Formula, Symmetry, Functional, Result
RuAl, P4/mmm, MACE-MPA-0 (machine-learned potential), unit cell volume 27.25 Å³; number of atoms in the cell 2
Y4CuAuZn2, Pmm2, MACE-MPA-0 (machine-learned potential), cell volume V 181.7 Å³; number of atoms in the cell 8
BaNi2Zn3, Cmcm, DFT-PBEsol, unit cell volume (24 atoms) 415.5 Å³
CaNiSi, Pnma, r2SCAN+rVV10, volume of the conventional unit cell 201.1 Å³; number of atoms in the cell 12